Computed values

## Pb<sub>2</sub>Hg<sub>3</sub>Na<sub>3</sub>Sb in P6<sub>3</sub>/mcm
r²SCAN results
unit cell volume: 478.3 Å³
number of formula units Z: 2
volume per atom: 26.57 Å³

## Cd<sub>3</sub>BeSe<sub>4</sub> in I-42m
r²SCAN+SOC results
unit cell volume (Z = 2): 405.4 Å³

## LaPd2Sb2 in P4/nmm
r²SCAN results
unit cell volume: 229.7 Å³
number of formula units Z: 2
volume per atom: 22.97 Å³

## CaTiO3 in R-3c
HSE results
unit cell volume (hexagonal axes, Z = 6): 333.9 Å³
volume per atom: 11.13 Å³

## Al<sub>2</sub>Ga<sub>3</sub>ScP<sub>6</sub> in C222
PET-OMAD-S (machine-learned potential) results
unit cell volume (Z = 2): 507.7 Å³

## VBaRbSe<sub>4</sub> in P2<sub>1</sub>/m
GGA-PBE results
unit cell volume (14 atoms): 476.7 Å³

## Ca2ScNbO6 in P4/mmm
r²SCAN results
unit cell volume: 129.2 Å³
number of formula units Z: 1

## Co3Ga2Ge2 in R-3m
PET-OMat-S (machine-learned potential) results
unit cell volume (hexagonal axes): 276.5 Å³
number of atoms in the cell: 21
volume per atom: 13.17 Å³

## NaH<sub>2</sub>I in P2<sub>1</sub>/m
r²SCAN+D3(BJ) results
unit cell volume: 184.3 Å³
number of formula units Z: 2

## Zn<sub>4</sub>HgCdS<sub>6</sub> in P3m1
Stillinger-Weber (force field) results
unit cell volume: 256.9 Å³
number of atoms in the cell: 12
volume per atom: 21.41 Å³

## ScZnInO4 in R3m
GGA-PBEsol results
unit cell volume (hexagonal axes): 263.3 Å³
number of atoms in the cell: 21

## AlAcBaSe<sub>4</sub> in P2<sub>1</sub>/m
r²SCAN+rVV10 results
unit cell volume (14 atoms): 416.2 Å³

## Hg<sub>2</sub>AuRh<sub>3</sub>Y<sub>2</sub> in Pmmm
r²SCAN+rVV10 results
unit cell volume: 144.7 Å³
number of atoms in the cell: 8
volume per atom: 18.09 Å³

## Au<sub>3</sub>Y in Pmmn
GGA-PBEsol results
unit cell volume (8 atoms): 153.0 Å³

## Pb2Bi2O7 in Ima2
r²SCAN results
unit cell volume: 692.6 Å³
number of formula units Z: 4

## GaCu<sub>2</sub>BSe<sub>3</sub>S in Pm
r²SCAN results
unit cell volume: 297.9 Å³
number of atoms in the cell: 16
volume per atom: 18.62 Å³

## PtRuAgAl in F-43m
PET-OMat-S (machine-learned potential) results
unit cell volume: 242.4 Å³
number of formula units Z: 4

## BiAu<sub>2</sub>BaSb in P4/nmm
r²SCAN+rVV10 results
unit cell volume (10 atoms): 273.6 Å³

## AlAgRuTi in I-4m2
RPBE results
unit cell volume (Z = 2): 125.9 Å³
volume per atom: 15.74 Å³

## CdMnTe2 in R3m
MACE-MPA-0 (machine-learned potential) results
remark: not the ground state
unit cell volume (hexagonal axes): 419.1 Å³
number of atoms in the cell: 12
volume per atom: 34.92 Å³

## Pd<sub>2</sub>Ir<sub>7</sub>La<sub>3</sub> in R-3m
r²SCAN results
unit cell volume (hexagonal axes, 36 atoms): 666.5 Å³
volume per atom: 18.51 Å³

## rutile tungsten(IV) oxide
GGA-PBEsol results
unit cell volume: 66.01 Å³
number of atoms in the cell: 6

## LaNiC2 in Amm2
MS2 results
unit cell volume (8 atoms): 109.6 Å³

## 3R-calcium digermanide
r²SCAN results
unit cell volume (hexagonal axes): 215.3 Å³
number of atoms in the cell: 9